crystal  symmetry  method  result
HfClF<sub>3</sub>  Fmmm, No. 69  r²SCAN+rVV10  cell volume V 718.4 Å³; number of atoms in the cell 40
In<sub>3</sub>NPAs  P3m1, No. 156  GGA-PBEsol  cell volume V (Z = 1) 136.5 Å³
BaNdCdPSe2  Cmcm  r²SCAN  cell volume V (24 atoms) 684.5 Å³
YMn2P2  I4/mmm  r²SCAN  cell volume V 161.0 Å³; number of atoms in the cell 10; volume per atom 16.10 Å³
pyrochlore bismuth stannate  -  PET-OMAD-S (machine-learned potential)  cell volume V (Z = 8) 1197 Å³
LiZrPd2  P63/mmc  vdW-DF-cx  cell volume V (8 atoms) 131.0 Å³
LiGd<sub>2</sub>SiB<sub>3</sub>O<sub>10</sub>  Pc, No. 7  r²SCAN  cell volume V 327.4 Å³; number of atoms in the cell 34; volume per atom 9.630 Å³
Sr<sub>2</sub>ZrGeO<sub>6</sub>  Ima2, No. 46  r²SCAN  cell volume V 523.2 Å³; number of atoms in the cell 40
Cd<sub>3</sub>SeTe<sub>2</sub>  C2/m, No. 12  PET-MAD-S 1.6 (machine-learned potential)  cell volume V 634.3 Å³; number of formula units Z 4
SrBiFeTiO6  R3  r²SCAN+U  cell volume V (hexagonal axes, Z = 3) 367.5 Å³
V<sub>2</sub>TaNbC<sub>4</sub>  Pmm2, No. 25  HSE  cell volume V (8 atoms) 79.52 Å³; volume per atom 9.940 Å³
ZnGeAsP  I2<sub>1</sub>2<sub>1</sub>2<sub>1</sub>, No. 24  r²SCAN  cell volume V 338.6 Å³; number of formula units Z 4